Computed values

Calculations on the KTaO₃/Ba₀.₅Pb₀.₅Hf₀.₇₅Ti₀.₂₅O₃ heterojunction, pseudomorphic on Ba₀.₅Pb₀.₅Hf₀.₇₅Ti₀.₂₅O₃(001) with a dielectric-dependent hybrid + SOC (remark: this method failed a lab check: barrier for electrons) yield a conduction band offset (second layer relative to the first layer) of 0.556 eV.
Calculations on RbTlSnCl6 (space group P-31c) with r2SCAN+rVV10 yield an E_above_hull of 92 meV per atom, an E_coh of 3.09 eV atom⁻¹, a ρ of 3.61 g/cm3 and a formation energy with SOC of -1.456 eV atom⁻¹.